{"formula": "ZrSrTe₃", "sg": "P6₃/mmc", "xc": "PET-OMat-S (machine-learned potential)", "unit-cell volume (10 atoms) [Å³]": 337.9}
{"formula": "CdZn2Ga", "sg": "P4/mmm", "xc": "PET-MAD-S 1.6 (machine-learned potential)", "unit cell volume [Å³]": 70.12, "number of formula units Z": 1}
{"formula": "Ga3InAs3Sb", "sg": "Cm", "xc": "PET-MAD-S 1.6 (machine-learned potential)", "volume of the unit cell (16 atoms) [Å³]": 411.5}
{"formula": "Mo₂TaTi", "sg": "Pmmm", "xc": "DFT (LDA)", "cell volume [Å³]": 62.19, "number of atoms in the cell": 4, "volume per atom [Å³]": 15.55}
{"formula": "SnCd₃P₂S₂", "sg": "I-42d", "xc": "r²SCAN+rVV10", "unit cell volume [Å³]": 3214, "number of atoms in the cell": 128}
{"formula": "TaWRh4Ni2", "sg": "C2", "xc": "DFT-PBEsol", "unit-cell volume [Å³]": 640.9, "number of formula units Z": 6}
{"formula": "Hf3VS8", "sg": "R-3m", "xc": "rev-vdW-DF2", "unit cell volume (hexagonal axes) [Å³]": 769.5, "number of atoms in the cell": 36}
{"formula": "Pb₃SiSn₄", "sg": "Cm", "xc": "DFT-PBEsol", "cell volume [Å³]": 560.7, "number of atoms in the cell": 16}
{"formula": "alpha-quartz-type FePO₄", "sg": "P3₁21", "xc": "DFT (r2SCAN)", "remark": "not the ground state", "cell volume V (18 atoms) [Å³]": 248.2}
{"formula": "Y₄PAsBiSb", "sg": "P2/m", "xc": "MACE-MPA-0 (machine-learned potential)", "unit cell volume (Z = 1) [Å³]": 216.5}
{"formula": "Hg₄S₃Te", "sg": "Amm2", "xc": "BEEF-vdW", "cell volume V [Å³]": 486.3, "number of formula units Z": 2}
{"formula": "Zn₂Rh₂Y", "sg": "P4/mbm", "xc": "DFT (r2SCAN)", "unit cell volume (10 atoms) [Å³]": 159.7, "volume per atom [Å³]": 15.97}
{"formula": "SnBa₃S₄", "sg": "Pmm2", "xc": "AM05", "cell volume (Z = 1) [Å³]": 246.6, "volume per atom [Å³]": 30.83}
{"formula": "Ba₂SiOSe₃", "sg": "P2₁/m", "xc": "DFT (r2SCAN)", "unit-cell volume (14 atoms) [Å³]": 428.3}
{"formula": "AlRh", "sg": "P4/mmm", "xc": "MACE-MPA-0 (machine-learned potential)", "cell volume [Å³]": 27.03, "number of formula units Z": 1}
{"formula": "FeGa2Se4", "sg": "I-42m", "xc": "DFT-PBE", "unit cell volume (Z = 2) [Å³]": 349.1}